We ran r2SCAN+D4 on ThTeO4 (space group Pbcn) and found that its net moment is 0.00 μB/formula unit.
We ran DFT-r2SCAN on SrMg8Ag4 (space group I4/mmm) and found that its net magnetisation is 0.00 μB per formula unit.
We ran r2SCAN+rVV10 on double perovskite Cs$_2$BiCuCl$_6$ and found that its magnetic moment per formula unit is 0.00 μB.
We ran DFT-r2SCAN on Ag1 Ca1 O8 Se2 (space group C2/m) and found that its magnetic moment per formula unit is 0.00 μB.
We ran DFT-r2SCAN on Bi1 O6 Os1 Sr2 (space group C2/m) and found that its net magnetic moment is 0.00 μB per formula unit.
When Mo5 Ni3 P4 (space group Pm) is calculated with DFT-r2SCAN (remark: the magnetic order is undecided), the total magnetic moment is 0.00 μB per formula unit.
We ran r2SCAN+rVV10 on Hf3 Se6 Te1 (space group P2$_1$/m) and found that its net magnetic moment is 0.00 μB/formula unit.
We ran DFT-r2SCAN on rubidium tetrachloroplatinate (Rb2PtCl4) (space group #123) and found that its magnetic moment is 0.00 μB/formula unit.
We ran rVV10 on U2Co3Si (space group P63/mmc) (remark: other calculations of this phase find no net moment) and found that its net moment is 0.86 μB/formula unit.
When kesterite Cu$_2$HgSnS$_4$ is calculated with r2SCAN+rVV10, the magnetic moment is 0.00 μB/formula unit.
When ZnMn23F48 (space group P1) is calculated with r2SCAN+U, the net magnetisation is 5.00 μB per formula unit.
We ran DFT-r2SCAN on W4MnSi2 (space group I4/mcm) and found that its net magnetic moment is 0.00 μB per formula unit.
We ran r2SCAN+U on Fe1 Lu1 O3 (space group Cmcm) and found that its total spin moment is 0.00 μB per formula unit.
We ran DFT-r2SCAN on Hf1 Mn6 Sn6 (space group P6/mmm) and found that its net moment is 0.00 μB/formula unit.
When Ge1 Se4 Zn2 (space group I-42m) is calculated with DFT-HSE06, the magnetic moment per formula unit is 0.00 μB.
When Li2CaPb (space group Fm-3m) is calculated with DFT-PBE, the magnetic moment per formula unit is 0.00 μB.
We ran AM05 on rhombohedral bismuth ferrite (space group R3c) (remark: not the ground state) and found that its net moment per formula unit is 3.25 μB.
When Al4 Co3 Pt1 (space group R3) is calculated with DFT-PBEsol (remark: another spin order may be lower), the magnetic moment is 0.71 μB/formula unit.
We ran optPBE-vdW on Au2 Co1 In2 (space group P3m1) (remark: another spin order may be lower) and found that its total magnetic moment is 0.98 μB per formula unit.
We ran DFT-r2SCAN on F4 Hf2 Lu1 Na1 O4 (space group I-42m) and found that its total spin moment is 0.00 μB per formula unit.
We ran DFT-PBE on Cd1 F3 (space group Im-3) and found that its magnetic moment is 0.00 μB/formula unit.
When Cr1 F3 Rb1 (space group Cmcm) is calculated with r2SCAN+U, the total magnetic moment is 0.00 μB per formula unit.
When Mn(IO3)F (space group Pnma) is calculated with DFT-r2SCAN, the net magnetic moment is 0.00 μB per formula unit.
When NiAs-type vanadium phosphide is calculated with DFT-r2SCAN, the magnetic moment per formula unit is 0.00 μB.